Within r2SCAN+rVV10 with HSE06 band edges, interstitial Sb in orthorhombic Sb2Se3 (Pnma) (remark: further charges may be stable; The perfect crystal gains by a distortion that a defect or a carrier set off in another calculation, so it is probably unstable at 0 K, and these numbers are for the undistorted form) is found to have an unpaired electron count at charge +3 of 0.00, an unpaired electron count at charge +1 of 0.00 and an unpaired electron count at charge 0 of 1.
Within r2SCAN+rVV10 with HSE06 band edges, a Sn atom occupying an In lattice site in In2Se3 (Imm2) (remark: further charges may be stable) is found to have an unpaired electron count at charge +1 of 0.00 and an unpaired electron count at charge 0 of 1.